First-principles data

Task: estimate the r2SCAN result for hexagonal Na3Hg3Pb2Sb in P63/mcm, hexagonal.
Answer: cell volume (18 atoms) 478.3 Å³ and volume per atom 26.57 Å³